PbLu2F8 (space group C2/m) | r2SCAN | E_hull: 12 meV/atom | energy of cohesion: 5.58 eV per atom | mass density: 8.27 g/cm^3 | formation energy E_f calculated with spin–orbit coupling (SOC): -3.855 eV per atom
NaLiTcBr6 (space group P-31c) | r2SCAN+rVV10 | E_hull: 15 meV/atom | energy of cohesion: 3.13 eV per atom | mass density: 4.17 g/cm^3
Ho2MgSe4 (space group Fd-3m) | r2SCAN+rVV10 (remark: 4f levels left out) | E_hull: 6 meV/atom | mass density: 5.81 g/cm^3
C14H10Ag2N2O9 (space group C2/c) | r2SCAN+rVV10 | E_hull: 392 meV/atom | energy of cohesion: 4.97 eV per atom | mass density: 2.54 g/cm^3
CaLaPH2 (space group Cmcm) | r2SCAN | E_hull: 55 meV/atom | energy of cohesion: 3.89 eV per atom | mass density: 3.96 g/cm^3
Sr8Co4Fe4O23 (space group Imm2) | r2SCAN+U | E_hull: 40 meV/atom | mass density: 5.58 g/cm^3
C9H5N3S (space group P-1) | r2SCAN+rVV10 | E_hull: 299 meV/atom | energy of cohesion: 5.33 eV per atom | mass density: 1.61 g/cm^3
Li14Mn2S9 (space group P-3) | r2SCAN | E_hull: 15 meV/atom | energy of cohesion: 3.64 eV per atom | mass density: 1.94 g/cm^3
Na2CoCl6 (space group P21/c) | r2SCAN+U | E_hull: 101 meV/atom | mass density: 2.63 g/cm^3
BiZn2VO6 (space group P-1) | r2SCAN | E_hull: 3 meV/atom | energy of cohesion: 4.62 eV per atom | mass density: 6.22 g/cm^3 | formation energy E_f calculated with spin–orbit coupling (SOC): -1.876 eV per atom
MnHf4(PO4)6 (space group R-3) | r2SCAN+U | E_hull: 0.0 meV/atom | mass density: 4.52 g/cm^3 | formation energy E_f calculated with spin–orbit coupling (SOC): -3.037 eV per atom
Mg2AlVO6 (space group R3) | r2SCAN | E_hull: 113 meV/atom | energy of cohesion: 5.74 eV per atom | mass density: 3.91 g/cm^3
Ba3Zr2VO9 (space group C2/m) | r2SCAN+U | E_hull: 28 meV/atom | mass density: 6.25 g/cm^3
YbWN3 (space group C2/c) | r2SCAN | E_hull: 14 meV/atom | energy of cohesion: 5.88 eV per atom | mass density: 8.83 g/cm^3 | formation energy E_f calculated with spin–orbit coupling (SOC): -1.018 eV per atom
PbCrPaO6 (space group P312) | r2SCAN | E_hull: 175 meV/atom | energy of cohesion: 5.74 eV per atom | mass density: 8.38 g/cm^3 | formation energy E_f calculated with spin–orbit coupling (SOC): -2.425 eV per atom
Sc3AlO6 (space group R-3) | r2SCAN | E_hull: 0.0 meV/atom | energy of cohesion: 6.99 eV per atom | mass density: 3.90 g/cm^3
Ca2CrF6 (space group P42/mnm) | r2SCAN+U | E_hull: 98 meV/atom | mass density: 3.10 g/cm^3
LaSnSbO6 (space group P312) | r2SCAN | E_hull: 0.0 meV/atom | energy of cohesion: 5.33 eV per atom | mass density: 6.13 g/cm^3 | formation energy E_f calculated with spin–orbit coupling (SOC): -2.345 eV per atom
NaCo(CO3)(SO4) (space group P1) | r2SCAN+U | E_hull: 82 meV/atom | mass density: 2.69 g/cm^3
MgMnSi4O10 (space group P4/ncc) | r2SCAN+U | E_hull: 70 meV/atom | mass density: 2.98 g/cm^3
langasite-type La3Zn3SbSi2O14 | r2SCAN | E_hull: 2 meV/atom | energy of cohesion: 5.72 eV per atom | mass density: 5.51 g/cm^3 | formation energy E_f calculated with spin–orbit coupling (SOC): -2.768 eV per atom
C12H15ClN2O2S (space group P-1) | r2SCAN+rVV10 | E_hull: 194 meV/atom | energy of cohesion: 4.68 eV per atom | mass density: 1.54 g/cm^3
IrO(Se2O5)(SeO3) (space group Cc) | r2SCAN+rVV10 | E_hull: 110 meV/atom | energy of cohesion: 3.82 eV per atom | mass density: 5.34 g/cm^3 | formation energy E_f calculated with spin–orbit coupling (SOC): -0.651 eV per atom
AgScS2 (space group P-3m1) | r2SCAN | E_hull: 0.0 meV/atom | energy of cohesion: 4.63 eV per atom | mass density: 4.68 g/cm^3